{"formula": "cubic ordered Al0.25In0.75", "sg": "Pm-3m", "xc": "PET-OMAD-S (machine-learned potential)", "remark": "doubtful: the cell and its end members may not have kept one structure", "energy of mixing from Al and In in the Fm-3m structure [meV/atom]": 110.9}